{"compound": "Pb₃SeSn₂Te₄", "space_group": "#107", "method": "PET-OMat-S (machine-learned potential)", "unit cell volume (20 atoms) [Å³]": 672.1}
{"compound": "Ba₄Nb₄O₂₄Pb₃Ti₄", "space_group": "#166", "method": "r²SCAN", "unit-cell volume (hexagonal axes) [Å³]": 1543, "number of atoms in the cell": 117, "volume per atom [Å³]": 13.19}
{"compound": "O₃PbSi", "space_group": "#221", "method": "AFQMC", "unit cell volume (Z = 1) [Å³]": 50.38}
{"compound": "AgBi₂Pt", "space_group": "#164", "method": "PET-OMat-S (machine-learned potential)", "unit cell volume [Å³]": 101.3, "number of formula units Z": 1}